First-principles data

| crystal | symmetry | method | result |
|---|---|---|---|
| rhombohedral GeSiCSn | R3m | MACE-MPA-0 (machine-learned potential) | unit cell volume (hexagonal axes) 226.1 Å³; number of formula units Z 3 |
| hexagonal NiSe | P63/mmc | r²SCAN+rVV10 | unit cell volume 63.64 Å³; number of atoms in the cell 4; volume per atom 15.91 Å³ |
| TaNi4Ga | C2/m | PBEsol | unit cell volume 143.8 Å³; number of formula units Z 2; volume per atom 11.98 Å³ |
| monoclinic AlPO4 | P21 | r2SCAN | unit cell volume 184.0 Å³; number of atoms in the cell 12 |
| hexagonal CaAu2Al | P63/mmc | PBEsol | unit cell volume 161.3 Å³; number of formula units Z 2; volume per atom 20.16 Å³ |
| CH4N2Se | Pmc21 | HSE06+D3 | unit cell volume (Z = 4) 384.5 Å³; volume per atom 12.01 Å³ |
| GeS2 | P21/c | r2SCAN | unit cell volume 883.1 Å³; number of formula units Z 12; volume per atom 24.53 Å³ |
| orthorhombic GaTeBr | Cmc21 | HSE06+D3 | unit cell volume (12 atoms) 356.0 Å³ |